First-principles data

TiKTe2 (space group R-3m), double counting: fixed, bands: pbesol, kelvin: 600 by PBEsol+DMFT at 600 K with a fixed double counting -> smaller of the magnetic-ion shares of the valence and conduction band edge states in DMFT, taken as 0 when no gap exists or a wide band sets it 0.00 %, electronic heat capacity coefficient by DMFT 27.2 mJ/(mol K²)